{"formula": "CaPd(BO3)2", "sg": "R-3", "case": "electrons", "xc": "r2SCAN with spin–orbit coupling", "thermopower S with 1e+18 carriers/cm³ at 900 K [μV K⁻¹]": -854, "thermopower S with 1e+19 carriers/cm³ at 900 K [μV K⁻¹]": -656, "thermopower S with 1e+20 carriers/cm³ at 900 K [μV K⁻¹]": -457, "thermopower S with 1e+21 carriers/cm³ at 900 K [μV K⁻¹]": -258}
{"formula": "C8H10N2O4", "sg": "P-1, triclinic", "xc": "r2SCAN with spin–orbit coupling", "magnitude of the valence-band spin splitting [meV]": 0.00, "valence-band spin-splitting constant [eV Å]": 0.00, "conduction-band spin splitting [meV]": 0.00, "CB spin-splitting coefficient α [eV Å]": 0.00}
{"formula": "Cr1 F6 K1", "sg": "R-3, rhombohedral", "xc": "r2SCAN+U", "m_h* (ab plane) [mₑ]": 14, "effective mass of holes in the c direction [mₑ]": 16}
{"formula": "Co6InN3", "sg": "Cmmm", "xc": "DFT (r2SCAN)", "V/N [Å³ per atom]": 17.4}
{"formula": "GaOF", "sg": "P21/c", "xc": "DFT (r2SCAN)", "abs(C_Q) for O [MHz]": 5.74, "highest-frequency O NQR line [MHz]": 1.65, "fluorine electric field gradient (V_zz) [×10²¹ V/m²]": 13.8, "fluorine electric field gradient (EFG) asymmetry parameter": 0.33}
{"formula": "La2Ag3Zn4In", "sg": "P-4m2", "xc": "DFT (r2SCAN)", "La 5d partial density of states at the Fermi level per eV per La atom": 1.54, "La 4f partial density of states at the Fermi level per eV per La atom": 0.15, "Ag 4d partial density of states at the Fermi level per eV per Ag atom": 0.060, "Zn 3d partial density of states at the Fermi level per eV per Zn atom": 0.009, "In 5s partial density of states at the Fermi level per eV per In atom": 0.039, "In 5p partial density of states at the Fermi level per eV per In atom": 0.71}
{"formula": "defect chalcopyrite ZnGa2Se4", "sg": "I-4, tetragonal", "case": "silicon-for-gallium substitution (SiGa), 2c site (0, 0.5, 0.25)", "xc": "DD-RSH-CAM", "remark": "further charges may be stable", "(+/−) level relative to the valence band maximum [eV]": 2.85, "(+/−) level's depth below the conduction band minimum [eV]": 0.13}
{"formula": "F12 Fe1 Ta2", "sg": "P-1, triclinic", "xc": "r2SCAN+U+rVV10", "Fe-projected mean phonon frequency [cm⁻¹]": 217, "Ta-projected mean phonon frequency [cm⁻¹]": 177, "F-projected mean phonon frequency [cm⁻¹]": 321}
{"formula": "ordered Mg0.75Hg0.25O", "sg": "Cmmm, orthorhombic", "case": "fluorine-for-oxygen substitution (FO), Wyckoff site 4h, x = 0.22, y = 0, z = 0.5", "xc": "r2SCAN with HSE06 band edges", "(+/0) level's depth below the conduction band minimum [eV]": 0.01}
{"formula": "ordered Hf0.5Zr0.5Ag2", "sg": "Immm, orthorhombic", "xc": "DFT (PBEsol)", "formation energy [eV/atom]": -0.09}
{"formula": "Sb2Te3(0001) [R-3m] with a Ge2As2Te5(0001) [P-3m1] overlayer", "xc": "r2SCAN+rVV10 with HSE06 band edges", "valence band discontinuity ΔE_v (positive if higher in the film) [eV]": -0.0897, "conduction band discontinuity ΔE_c (positive if higher in the film) [eV]": 0.150}
{"formula": "orthorhombic BaNb2O6", "sg": "C2221, orthorhombic", "xc": "DFT (r2SCAN)", "phonon cutoff frequency [cm⁻¹]": 902, "zone-center wavenumber ν_LO of the highest longitudinal mode [cm⁻¹]": 902, "mean vibrational frequency [cm⁻¹]": 344, "Debye temperature from the mean phonon frequency [K]": 660, "maximum phonon gap width Δω_max [cm⁻¹]": 55, "zero-point energy (ZPE) [meV per atom]": 64.0}